Computed values

Compound  Space group  Theory  Result  lab value
AgNb3S8V  R3m, no. 160  r²SCAN+rVV10  magnetisation 0.096 T; spin polarisation at Fermi level -27 %  -
F5NaOPuRb2  I4mm, no. 107  r2SCAN meta-GGA  magnetisation 0.26 T  -
CuNi14Zn  Amm2, no. 38  r2SCAN meta-GGA  magnetisation 0.62 T; spin polarisation at Fermi level -68 %  -
Ce2K2NpS6  C2/m, no. 12  r²SCAN+rVV10  magnetisation 0.18 T  -
Bi4Te5  C2/m, no. 12  r²SCAN+rVV10  magnetisation 0.00 T; lead of parallel spins over the best other order -16 meV per magnetic atom  -
Y3Co2B2N3  I4/mmm  r2SCAN meta-GGA  magnetisation 0.017 T; spin polarisation at Fermi level -26 %  -
Ni14CuAs  Amm2  r2SCAN meta-GGA  magnetisation 0.59 T; spin polarisation at Fermi level -66 %  -
CoNi4  I4/m, no. 87  r2SCAN meta-GGA  magnetisation 1.05 T; spin polarisation at Fermi level -77 %  Ni0.8Co0.2 (alloy, fcc, Fm-3m): saturation magnetisation 0.91 T